According to r²SCAN, with faces that a learned potential relaxed and DFT didn't, CsDyGe4Rh4 (P4/mmm) has a nanoparticle formation energy ΔEf at a size of 5 nm, using slab models relaxed only with a machine-learned interatomic potential of -0.545 eV per atom.
At the r²SCAN+rVV10, with faces that a learned potential relaxed and DFT didn't level, Ba4Ti2O7(O2) (P4/nmm) shows a nanoparticle formation energy ΔEf at a size of 5 nm, using slab models relaxed only with a machine-learned interatomic potential of -3.046 eV per atom.